According to r2SCAN meta-GGA, CPtTi₂ [R3̄m, no. 166] has an absorption of a small sphere in water (400 to 700 nm) of 12 μm²/μm³ and an absorption of a small sphere in water (700 to 1350 nm) of 6.2 μm²/μm³. According to r2SCAN+rVV10, IrLa₄PSe₂ [P2/m, no. 10] has an absorption of a small sphere in water (400 to 700 nm) of 7.8 μm²/μm³ and an absorption of a small sphere in water (700 to 1350 nm) of 8.1 μm²/μm³. At the r2SCAN meta-GGA level, Ti8PtAg3 [P4/mmm] shows an absorption of a small sphere in water (400 to 700 nm) of 14 μm²/μm³ and an absorption of a small sphere in water (700 to 1350 nm) of 3.9 μm²/μm³. According to r2SCAN meta-GGA, Cd6RhO8 [Fm-3m] has an absorption of a small sphere in water (400 to 700 nm) of 4.8 μm²/μm³ and an absorption of a small sphere in water (700 to 1350 nm) of 2.1 μm²/μm³. At the r2SCAN+U level, CoCu₆O₈ [Fm3̄m, no. 225] shows an absorption of a small sphere in water (400 to 700 nm) of 12 μm²/μm³ and an absorption of a small sphere in water (700 to 1350 nm) of 9.7 μm²/μm³. At the r2SCAN meta-GGA level, C₂InSY₄ [P6̄m2, no. 187] shows an absorption of a small sphere in water (400 to 700 nm) of 20 μm²/μm³ and an absorption of a small sphere in water (700 to 1350 nm) of 6.7 μm²/μm³. According to r2SCAN meta-GGA, InMoNb₁₄ [P4/mmm, no. 123] has an absorption of a small sphere in water (400 to 700 nm) of 13 μm²/μm³ and an absorption of a small sphere in water (700 to 1350 nm) of 3.2 μm²/μm³. At the r2SCAN meta-GGA level, MgRuIr6 [P4/mmm] shows an absorption of a small sphere in water (400 to 700 nm) of 7.5 μm²/μm³ and an absorption of a small sphere in water (700 to 1350 nm) of 1.9 μm²/μm³. At the r2SCAN+rVV10 level, AsSe₂Sn₄Te [P2/m, no. 10] shows an absorption of a small sphere in water (400 to 700 nm) of 8.3 μm²/μm³ and an absorption of a small sphere in water (700 to 1350 nm) of 1.5 μm²/μm³. According to r2SCAN meta-GGA, Ca2Pd3ZnAs4 [P-4m2] has an absorption of a small sphere in water (400 to 700 nm) of 22 μm²/μm³ and an absorption of a small sphere in water (700 to 1350 nm) of 8.2 μm²/μm³. According to r2SCAN meta-GGA, BaSrAg10 [Pmmm] has an absorption of a small sphere in water (400 to 700 nm) of 55 μm²/μm³ and an absorption of a small sphere in water (700 to 1350 nm) of 3.6 μm²/μm³. At the r2SCAN+U level, cubic BaFeO₃ [Pm3̄m, no. 221] shows an absorption of a small sphere in water (400 to 700 nm) of 20 μm²/μm³ and an absorption of a small sphere in water (700 to 1350 nm) of 14 μm²/μm³.